Computed values

According to evGW0 from PBE, rhombohedral cesium germanium bromide in R3m, rhombohedral has a least direct gap by evGW0 of 2.15 eV.
At the evGW0 from r²SCAN level, sodium aluminate in I4̄2d, tetragonal shows a least direct gap by evGW0 of 8.17 eV.
According to evGW0 from r²SCAN, InTiNbO₆ in P4₂, tetragonal has a least direct gap by evGW0 of 4.29 eV.
According to evGW0 from r²SCAN, NaLiPdS₂ in Imm2, orthorhombic has a least direct gap by evGW0 of 2.80 eV.